Simulation summary

| Formula | Space group | Theory | Result |
|---|---|---|---|
| nickel monoxide | P63/mmc | HSE06 hybrid DFT | conventional cell volume 109.6 Å³; number of formula units Z 6; volume per atom 9.130 Å³ |
| MgTi2Pt2 | P4/mbm | r2SCAN+SOC | conventional cell volume (Z = 2) 168.3 Å³; volume per atom 16.83 Å³ |
| double perovskite Ba2LuRuO6 | - | HSE06 hybrid DFT | conventional cell volume (Z = 4) 567.8 Å³; volume per atom 14.19 Å³ |
| ScSe2 (scandium selenide) | C2/m | r2SCAN0 | conventional cell volume 292.1 Å³; number of formula units Z 4 |
| HfSi4Ge5 | Cm | DFT (PBEsol) | conventional cell volume (20 atoms) 447.9 Å³ |
| HfZr3STe7 | P3m1 | r2SCAN+D3(BJ) | conventional cell volume 357.1 Å³; number of atoms in the cell 12; volume per atom 29.76 Å³ |
| RbNaSn2O2F6 | Pnma | HSE06 hybrid DFT | conventional cell volume 752.6 Å³; number of formula units Z 4 |
| YTa3N6 (yttrium tantalum nitride) | P21/m | DFT-LDA | conventional cell volume 218.8 Å³; number of formula units Z 2; volume per atom 10.94 Å³ |
| Cs3KLi2P2 (cesium potassium lithium phosphide) | Pm | r2SCAN meta-GGA | conventional cell volume 270.1 Å³; number of formula units Z 1; volume per atom 33.76 Å³ |
| TiW2B4 (titanium tungsten boride) | Immm | r2SCAN meta-GGA | conventional cell volume 133.6 Å³; number of formula units Z 2 |
| CdHg3Zn2Se6 (cadmium mercury zinc selenide) | P1 | Stillinger-Weber (force field) | conventional cell volume (Z = 1) 313.8 Å³; volume per atom 26.15 Å³ |
| Hg3Zn2SeTe4 | Imm2 | PET-OMAD-S (machine-learned potential) | conventional cell volume 612.1 Å³; number of atoms in the cell 20 |
| TaRu2Al2Ge (tantalum ruthenium aluminum germanide) | I4/mmm | PET-OMat-S (machine-learned potential) | conventional cell volume 351.7 Å³; number of atoms in the cell 24 |
| MgCu2Se2 | P-3m1 | HSE06 hybrid DFT | conventional cell volume (Z = 1) 90.05 Å³ |
| titanium(II) oxide | P63/mmc | DFT-LDA | conventional cell volume 36.61 Å³; number of formula units Z 2; volume per atom 9.153 Å³ |
| Y3Co13B2 (yttrium cobalt boride) | P6/mmm | DFT (PBE) | conventional cell volume 230.6 Å³; number of formula units Z 1; volume per atom 12.81 Å³ |
| CoPt3Ni4Si8 (cobalt platinum nickel silicide) | Pm | DFT (PBE) | conventional cell volume (16 atoms) 215.1 Å³; volume per atom 13.44 Å³ |
| In3Al4As4Bi3 | R3m | DFT (PBEsol) | conventional cell volume (hexagonal axes) 1213 Å³; number of formula units Z 3 |
| MgCd2Se2Te | P3m1 | DFT (PBEsol) | conventional cell volume 177.0 Å³; number of formula units Z 1 |
| Ni2Al5 intermetallic | R-3m | PET-OMat-S (machine-learned potential) | conventional cell volume (hexagonal axes) 297.7 Å³; number of atoms in the cell 21 |
| Pd2Se3 | Pmmn | r2SCAN+rVV10 | conventional cell volume 234.2 Å³; number of atoms in the cell 10 |
| titanium monosilicide | Cmmm | DFT (PBEsol) | conventional cell volume (4 atoms) 56.60 Å³; volume per atom 14.15 Å³ |
| rutile osmium(IV) oxide | - | BLYP | conventional cell volume (Z = 2) 67.50 Å³ |
| nickel dichloride | P-3m1 | vdW-DF-cx | conventional cell volume 57.19 Å³; number of atoms in the cell 3 |
| RbMg2AsSe | I-4m2 | DFT (PBE) | conventional cell volume (Z = 2) 329.4 Å³ |
| Sn3As4 (tin arsenide) | P-43m | MACE-MPA-0+D3(BJ) (machine-learned potential) | conventional cell volume 194.4 Å³; number of atoms in the cell 7; volume per atom 27.77 Å³ |
| Cd4MgHgSe4Te2 | Pmm2 | PET-OMat-S (machine-learned potential) | conventional cell volume (12 atoms) 380.1 Å³ |
| Pt2Cu3Al3 | P-62m | DFT (PBEsol) | conventional cell volume (8 atoms) 110.8 Å³ |
| ScAsTe | P4/nmm | r2SCAN meta-GGA | conventional cell volume 134.2 Å³; number of atoms in the cell 6 |
| Sc6Au4AlIn | I4/mmm | HISS | conventional cell volume (24 atoms) 480.3 Å³ |
| caesium lithium tungstate | I-4 | WC | conventional cell volume 306.4 Å³; number of atoms in the cell 14; volume per atom 21.89 Å³ |
| Sn2Pb3Ge5 (tin lead germanide) | C2 | DFT (PBEsol) | conventional cell volume 607.7 Å³; number of formula units Z 2 |